Task: estimate the DFT-r2SCAN result for RaSr(O2)2 (C2/m).
Answer: first-neighbor distance r(O–O) 1.48 Å, NN Sr–O separation 2.44 Å and NN Ra–O separation 2.74 Å

Task: estimate the r2SCAN+rVV10 result for Cu1 I1 P4 S3 (Cmce).
Answer: NN P–S separation 2.09 Å, NN Cu–P separation 2.24 Å and NN Cu–I separation 2.61 Å

Task: estimate the DFT-r2SCAN result for Ca16PdAl12 (Cm).
Answer: NN Pd–Al separation 2.64 Å, first-neighbor distance r(Al–Al) 2.76 Å, NN Ca–Pd separation 2.87 Å, NN Ca–Al separation 3.13 Å and first-neighbor distance r(Ca–Ca) 3.20 Å

Task: estimate the DFT-r2SCAN result for BiNb4Se8 (Imm2).
Answer: NN Nb–Se separation 2.52 Å and NN Bi–Se separation 2.70 Å

Task: estimate the DFT-r2SCAN result for BaCa3Ge2 (Pmc21).
Answer: NN Ca–Ge separation 2.97 Å and NN Ba–Ge separation 3.33 Å

Task: estimate the DFT-r2SCAN result for the yttrium scandium gallium nitride YSc$_2$GaN (P4/mmm).
Answer: NN Sc–N separation 2.21 Å, NN Y–N separation 2.34 Å and NN Y–Ga separation 3.12 Å

Q: What does r2SCAN+rVV10 give for the potassium lead yttrium bromide KPbYBr$_6$ (P$\bar{3}$1c)?
A: The NN Y–Br separation is 2.80 Å, the NN Pb–Br separation is 3.02 Å and the NN K–Br separation is 3.24 Å.

Q: What does DFT-r2SCAN give for K4RuO5 (C2)?
A: The NN Ru–O separation is 1.79 Å and the NN K–O separation is 2.55 Å.

Q: What does r2SCAN+rVV10 give for Br10 Mo3 Se7 Te2 (P$\bar{1}$)?
A: The first-neighbor distance r(Se–Se) is 2.31 Å, the NN Mo–Se separation is 2.46 Å, the NN Te–Br separation is 2.50 Å and the NN Mo–Br separation is 2.63 Å.

Q: What does DFT-r2SCAN give for CaPtCuGe2 (I-4m2)?
A: The NN Cu–Ge separation is 2.47 Å, the NN Pt–Ge separation is 2.47 Å and the NN Ca–Ge separation is 3.24 Å.

Q: What does DFT-r2SCAN give for the La-Mg-Pd-Zn compound LaMgPd$_2$Zn (I$\bar{4}$m2)?
A: The NN Mg–Pd separation is 2.64 Å, the NN Pd–Zn separation is 2.64 Å and the NN La–Pd separation is 3.19 Å.

Task: estimate the DFT-r2SCAN result for NiCu4Zn4 (I4/mmm).
Answer: NN Ni–Zn separation 2.55 Å and first-neighbor distance r(Cu–Cu) 2.56 Å

Q: What does DFT-r2SCAN give for O6 Pb2 Sb1 Tm1 (R$\bar{3}$)?
A: The NN Sb–O separation is 1.99 Å, the NN Tm–O separation is 2.20 Å and the NN Pb–O separation is 2.60 Å.

Task: estimate the DFT-r2SCAN result for Cu1 Mg1 O12 P3 Ti1 (R3c).
Answer: NN P–O separation 1.51 Å, NN Ti–O separation 1.86 Å, NN Cu–O separation 1.91 Å and NN Mg–O separation 2.09 Å

Q: What does DFT-r2SCAN give for the Zr-Co-Zn compound Zr$_3$Co$_3$Zn (Cmcm)?
A: The first-neighbor distance r(Co–Co) is 2.34 Å, the NN Co–Zn separation is 2.46 Å and the NN Zr–Co separation is 2.46 Å.

Q: What does DFT-r2SCAN give for the Sr-Sc-Zn compound Sr$_3$ScZn$_4$ (P4/mmm)?
A: The first-neighbor distance r(Zn–Zn) is 2.69 Å, the NN Sc–Zn separation is 2.94 Å and the NN Sr–Zn separation is 3.29 Å.

Q: What does DFT-r2SCAN give for the La-Pd-Ga-Al compound La$_2$PdGa$_3$Al$_4$ (P$\bar{4}$m2)?
A: The NN Ga–Al separation is 2.53 Å, the NN Pd–Al separation is 2.53 Å and the NN La–Ga separation is 3.29 Å.

Task: estimate the r2SCAN+rVV10 result for Ag1 Se1 Sr1 Te2 Y1 (Cmcm).
Answer: NN Ag–Se separation 2.66 Å, NN Ag–Te separation 2.76 Å, NN Y–Se separation 2.95 Å and NN Sr–Se separation 3.15 Å

Task: estimate the DFT-r2SCAN result for the Ag-Au-Ga compound AgAu$_6$Ga (P4/mmm).
Answer: first-neighbor distance r(Au–Au) 2.87 Å, NN Au–Ga separation 2.87 Å and NN Ag–Au separation 2.91 Å

Q: What does r2SCAN+rVV10 give for Rb2BrCl4 (P21/m)?
A: The NN Br–Cl separation is 2.39 Å, the first-neighbor distance r(Cl–Cl) is 2.69 Å and the NN Rb–Cl separation is 3.26 Å.

Task: estimate the DFT-r2SCAN result for Heusler GdAu$_2$In.
Answer: NN Au–In separation 3.03 Å and NN Gd–Au separation 3.03 Å

Q: What does DFT-r2SCAN give for Ag6Si2O7 (C2/m)?
A: The NN Si–O separation is 1.62 Å and the NN Ag–O separation is 2.05 Å.

Q: What does r2SCAN+U give for h-erbium manganite?
A: The NN Mn–O separation is 1.87 Å and the NN Er–O separation is 2.25 Å.

Task: estimate the DFT-r2SCAN result for the Ba-Pt-Au-Sn compound Ba$_2$PtAu$_3$Sn$_4$ (P$\bar{4}$m2).
Answer: NN Au–Sn separation 2.74 Å, NN Pt–Sn separation 2.74 Å and NN Ba–Pt separation 3.61 Å

Q: What does DFT-r2SCAN give for the Zr-Pt compound Zr$_3$Pt$_5$ (P4/mmm)?
A: The NN Zr–Pt separation is 2.75 Å and the first-neighbor distance r(Pt–Pt) is 2.81 Å.

Task: estimate the DFT-r2SCAN result for the Ca-Pd-Pt compound Ca$_2$Pd$_3$Pt (R$\bar{3}$m).
Answer: first-neighbor distance r(Pd–Pd) 2.71 Å, NN Pd–Pt separation 2.71 Å and NN Ca–Pd separation 3.17 Å

Q: What does DFT-r2SCAN give for the Y-Au compound YAu$_5$ (F$\bar{4}$3m)?
A: The first-neighbor distance r(Au–Au) is 2.74 Å and the NN Y–Au separation is 3.22 Å.

Q: What does DFT-r2SCAN give for Tb3InN (Pm-3m)?
A: The NN Tb–N separation is 2.41 Å and the NN Tb–In separation is 3.41 Å.

Task: estimate the r2SCAN+rVV10 result for ordered Rb$_{0.5}$Na$_{0.5}$CuI$_2$ (I222).
Answer: NN Cu–I separation 2.44 Å, NN Na–I separation 3.07 Å and NN Rb–I separation 3.68 Å

Task: estimate the r2SCAN+rVV10 result for the rubidium zinc tin telluride Rb$_2$Zn$_2$SnTe$_4$ (C2/m).
Answer: NN Zn–Te separation 2.58 Å, NN Sn–Te separation 3.17 Å and NN Rb–Te separation 3.69 Å

Q: What does DFT-r2SCAN give for ordered Ta$_{0.5}$Nb$_{2.5}$Rh (P$\bar{4}$m2)?
A: The first-neighbor distance r(Nb–Nb) is 2.56 Å, the NN Ta–Nb separation is 2.58 Å and the NN Ta–Rh separation is 2.87 Å.

Q: What does r2SCAN+rVV10 give for the lanthanum cerium iodide LaCe$_2$I$_6$ (P$\bar{1}$)?
A: The NN Ce–I separation is 3.21 Å and the NN La–I separation is 3.21 Å.